DFT results

cubic Ru$_2$VSi (Fm$\bar{3}$m, #225) / revPBE+D3 / volume of the unit cell (16 atoms) 199.2 Å³ / volume per atom 12.45 Å³
orthorhombic MnLi$_4$Au (Cmmm, #65) / GGA-PBEsol (remark: not the ground state) / volume of the conventional unit cell (Z = 2) 181.5 Å³ / volume per atom 15.13 Å³
AuCuSnBi (P3m1) / PET-OMAD-S (machine-learned potential) / cell volume (Z = 1) 86.63 Å³ / volume per atom 21.66 Å³
monoclinic NiHfSe$_4$ (P2/m, #10) / r2SCAN+rVV10 / conventional cell volume 646.8 Å³ / number of formula units Z 5
rhombohedral In$_2$SnBr$_6$ (R3, #146) / HSE06+D3 / unit-cell volume (hexagonal axes) 920.2 Å³ / number of formula units Z 3
monoclinic CdCN$_2$ (cadmium carbodiimide) (C2/m, #12) / PET-OMat-S (machine-learned potential) / volume of the conventional unit cell (Z = 2) 109.8 Å³
cubic Sc$_3$GeO (Pm$\bar{3}$m, #221) / r²SCAN / volume of the unit cell 80.76 Å³ / number of formula units Z 1
hexagonal Mg$_2$Ge (dimagnesium germanide) (P$\bar{6}$2m, #189) / DFT-LDA / volume of the conventional unit cell (9 atoms) 174.7 Å³
rhombohedral Ga$_5$PBi$_2$Sb$_2$ (R3m, #160) / GGA-PBEsol / volume of the conventional unit cell (hexagonal axes) 839.7 Å³ / number of formula units Z 3
tetragonal LuSbO$_4$ (I4$_1$/amd, #141) / HSE / unit cell volume (Z = 4) 342.9 Å³
Cu2GeTe2Se (Imm2) / r2SCAN+rVV10 / unit-cell volume (12 atoms) 295.6 Å³ / volume per atom 24.63 Å³
monoclinic Li$_2$TaNbO$_6$ (C2/m, #12) / MACE-MPA-0+D3(BJ) (machine-learned potential) / cell volume V 477.6 Å³ / number of formula units Z 4